Computed values

With r2SCAN, we obtain for PrB6 (Pm-3m) a Bader volume averaged over Pr sites of 18.8 Å3 and a Bader volume averaged over B sites of 8.7 Å3. Calculations on Pd4Zn2GaSn (P4/mmm) with r2SCAN yield a Fermi-level density of states of 0.37 per eV per atom.